Calculated properties

Within LC-ωPBE, monoclinic KRb2InF4 in Pm, monoclinic is found to have a theoretical direct band gap of 9.308 eV.